Computed values

Al₅Pt₃Ba [No. 63] by DFT (r2SCAN) => electronic DOS at the Fermi energy 0.37 per eV per atom
BiRuMg [No. 139] by DFT (r2SCAN) => electronic DOS at the Fermi energy 0.45 per eV per atom
Bi₂Ni₂Pr [No. 129] by DFT (r2SCAN) => electronic DOS at the Fermi energy 0.43 per eV per atom
Zn₆PtNi₅ [No. 65] by DFT (r2SCAN) => electronic DOS at the Fermi energy 0.26 per eV per atom
Y5Cu2Zn [I4/mcm] by DFT (r2SCAN) => electronic DOS at the Fermi energy 1.15 per eV per atom
Mo₃Ta₅ [No. 10] by DFT (r2SCAN) => electronic DOS at the Fermi energy 0.77 per eV per atom
NdCeN₂ [No. 166] by DFT (r2SCAN) => electronic DOS at the Fermi energy 0.52 per eV per atom
AlCu₆Li [No. 187] by DFT (r2SCAN) => electronic DOS at the Fermi energy 0.25 per eV per atom
ZnRhRuZr [No. 47] by DFT (r2SCAN) => electronic DOS at the Fermi energy 0.49 per eV per atom
GaNi₇Si₂ [No. 139] by DFT (r2SCAN) => electronic DOS at the Fermi energy 0.34 per eV per atom
Fe2TiTe3 [P21/m] by r2SCAN+rVV10 => electronic DOS at the Fermi energy 0.22 per eV per atom
Ti2NbCo3 [Imma] by DFT (r2SCAN) => electronic DOS at the Fermi energy 0.55 per eV per atom
Sc₄SiC₂Sb [No. 187] by DFT (r2SCAN) => electronic DOS at the Fermi energy 0.27 per eV per atom
ScTh₂B₆C₃ [No. 191] by DFT (r2SCAN) => electronic DOS at the Fermi energy 0.23 per eV per atom
NiY₈Se₃S₄ [No. 166] by DFT (r2SCAN) => electronic DOS at the Fermi energy 0.33 per eV per atom
InZn₄ [No. 63] by DFT (r2SCAN) => electronic DOS at the Fermi energy 0.32 per eV per atom
Sr3MgZn3 [Cmcm] by DFT (r2SCAN) => electronic DOS at the Fermi energy 0.68 per eV per atom
Zn₄Cu₃Pt [No. 51] by DFT (r2SCAN) => electronic DOS at the Fermi energy 0.28 per eV per atom
Zn₁₆AuLa₂ [No. 160] by DFT (r2SCAN) => electronic DOS at the Fermi energy 0.28 per eV per atom
Co3Ge [Pm-3m] by DFT (r2SCAN) => electronic DOS at the Fermi energy 0.69 per eV per atom
Ir₉Rh₂Co [No. 123] by DFT (r2SCAN) => electronic DOS at the Fermi energy 0.95 per eV per atom
Co₂La₈Sr [No. 12] by DFT (r2SCAN) => electronic DOS at the Fermi energy 0.90 per eV per atom
AlCuHo [No. 189] by DFT (r2SCAN) => electronic DOS at the Fermi energy 0.59 per eV per atom
Ca2Ni3RhGe4 [P-4m2] by DFT (r2SCAN) => electronic DOS at the Fermi energy 0.42 per eV per atom
MoPt2 [Cmcm] by DFT (r2SCAN) => electronic DOS at the Fermi energy 0.46 per eV per atom
Fe2CoIr5 [I4/mmm] by DFT (r2SCAN) => electronic DOS at the Fermi energy 0.92 per eV per atom
CuZrY₂ [No. 123] by DFT (r2SCAN) => electronic DOS at the Fermi energy 0.88 per eV per atom
MnCr₂V [No. 139] by DFT (r2SCAN) => electronic DOS at the Fermi energy 0.21 per eV per atom
BiSn₃Ir₄Sr₂ [No. 115] by DFT (r2SCAN) => electronic DOS at the Fermi energy 0.49 per eV per atom
La3Cu2Ga [Cmmm] by DFT (r2SCAN) => electronic DOS at the Fermi energy 0.85 per eV per atom
PtIrZr₆ [No. 139] by DFT (r2SCAN) => electronic DOS at the Fermi energy 0.80 per eV per atom
Zn₃AuSr [No. 107] by DFT (r2SCAN) => electronic DOS at the Fermi energy 0.50 per eV per atom